TaTi2C2N (P3m1) / vdW-DF3-opt2 / volume of the unit cell: 61.60 Å³ / number of formula units Z: 1 / volume per atom: 10.27 Å³
C₂H₁₂F₆N₂Si (C2/c, #15) / r2SCAN+rVV10 / volume of the unit cell: 814.2 Å³ / number of atoms in the cell: 92
Zr₄Mo₇TeO₃₂ (P1, #1) / r2SCANh / volume of the unit cell: 569.8 Å³ / number of formula units Z: 1
gamma-Sn₃N₄ / PET-OMat-S (machine-learned potential) / volume of the unit cell (Z = 8): 763.1 Å³
InGa₂Sb₃ (Imm2, #44) / PBEsol / volume of the unit cell: 365.8 Å³ / number of formula units Z: 2 / volume per atom: 30.49 Å³
NaCe₂Cl₆ (P4₂/m, #84) / r2SCAN+U / volume of the unit cell: 427.5 Å³ / number of atoms in the cell: 18
TiSi2 (Fm-3m) / LDA / volume of the unit cell (Z = 4): 199.5 Å³
Zn5CdS2SeTe3 (Cm) / PET-OMat-S (machine-learned potential) / volume of the unit cell: 630.3 Å³ / number of atoms in the cell: 24
ZrV₂SiC₄ (P3m1, #156) / r2SCAN / volume of the unit cell: 97.50 Å³ / number of formula units Z: 1
NbCo₂Pt (Fm3̄m, #225) / TM / volume of the unit cell (Z = 4): 215.1 Å³
Zr₄Mn₂In₅ (P2/m, #10) / PBE / volume of the unit cell: 231.6 Å³ / number of formula units Z: 1 / volume per atom: 21.05 Å³
Ni₅GaSe₂ (I4/mmm, #139) / r2SCAN+rVV10 / volume of the unit cell (16 atoms): 230.5 Å³ / volume per atom: 14.41 Å³
CoPtNiSi3 (R3m) / r2SCAN / volume of the unit cell (hexagonal axes, Z = 3): 242.5 Å³
MnFeAl₂Sn₂ (P4̄m2, #115) / PBEsol / volume of the unit cell: 99.44 Å³ / number of atoms in the cell: 6
Cu₂CoI₄ (I4̄2m, #121) / MACE-MPA-0 (machine-learned potential) / volume of the unit cell: 444.5 Å³ / number of formula units Z: 2 / volume per atom: 31.75 Å³
alpha-BaHf(PO₄)₂ / r2SCAN+rVV10 / volume of the unit cell: 349.9 Å³ / number of atoms in the cell: 24